1. YSc3O6 in P21/m: evGW0 from r2SCAN evGW0 direct band gap 5.22 eV